DFT results

According to PBE0, monoclinic LiYbW2O8 [P2/c] has a magnetic moment per atom of 0.08 Bohr magnetons per atom.

According to r2SCAN, tetragonal Ni8CuAg [P4/m] (at the lattice parameters of Pt8CuAg) has a magnetic moment per atom of 0.62 Bohr magnetons per atom.

According to r2SCAN, Ti2Pd3 [Cmcm] has a magnetic moment per atom of 0.00 Bohr magnetons per atom.

At the r2SCAN level, orthorhombic Co4B3 [Pnma] shows a magnetic moment per atom of 0.46 Bohr magnetons per atom.

At the r2SCAN level, hexagonal iron carbide [P6_322] shows a magnetic moment per atom of 1.75 Bohr magnetons per atom. Experiment gives Fe3C (cementite, Pnma) a saturation moment per atom of 1.2 μB (291 K, average per Fe atom at 18 C).

According to r2SCAN, orthorhombic La2Co2In [Immm] has a magnetic moment per atom of 0.00 Bohr magnetons per atom.

At the OFR2 level, orthorhombic VFeRhPt [Pmmm] (at a pressure of 12 GPa) (remark: doubtful) shows a magnetic moment per atom of 0.42 Bohr magnetons per atom.

According to r2SCAN+U, monoclinic NaAg2CuF6 [P2_1/c] has a magnetic moment per atom of 0.20 Bohr magnetons per atom.

According to r2SCAN, Gd2SnH2 [I4/mmm] has a magnetic moment per atom of 0.00 Bohr magnetons per atom.

At the r2SCAN level, tetragonal Sr2NiO4 [I4/mmm] shows a magnetic moment per atom of 0.09 Bohr magnetons per atom.

According to r2SCAN+U, CsMnMo2O8 [C2/m] has a magnetic moment per atom of 0.00 Bohr magnetons per atom.

According to r2SCAN, VCoAs [F-43m] has a magnetic moment per atom of 0.33 Bohr magnetons per atom.

At the r2SCAN level, Ca3RuIn3Sn2 [P-62m] shows a magnetic moment per atom of 0.00 Bohr magnetons per atom.

At the MS-B86bl level, rhombohedral GdAuSTe [R-3m] shows a magnetic moment per atom of 1.75 Bohr magnetons per atom.

At the r2SCAN+U level, CuPd2O4 [Fd-3m] shows a magnetic moment per atom of 0.00 Bohr magnetons per atom.

According to LDA, hexagonal vanadium ditelluride [P6_3mc] (at a pressure of 2 GPa) (remark: doubtful) has a magnetic moment per atom of 0.00 Bohr magnetons per atom.

At the HSE06 level, HgZnS2 [P3m1] shows a magnetic moment per atom of 0.00 Bohr magnetons per atom.

According to r2SCAN+U, tetragonal iron aluminate [I4_1/amd] has a magnetic moment per atom of 0.00 Bohr magnetons per atom.

According to r2SCAN, orthorhombic CaPtGe [Pnma] has a magnetic moment per atom of 0.00 Bohr magnetons per atom.

At the r2SCAN level, CrCo5 [P4/mmm] shows a magnetic moment per atom of 1.47 Bohr magnetons per atom.

According to r2SCAN, hexagonal Sc2S [P6_3/mmc] has a magnetic moment per atom of 0.48 Bohr magnetons per atom.

At the r2SCAN level, monoclinic IrSb2 [P2_1/c] shows a magnetic moment per atom of 0.00 Bohr magnetons per atom.

According to r2SCAN+U, trigonal Ta2V4O9 [P3c1] has a magnetic moment per atom of 0.00 Bohr magnetons per atom.

According to r2SCAN, tetragonal Li8SrPb3Ge4S16 [I-4m2] has a magnetic moment per atom of 0.00 Bohr magnetons per atom.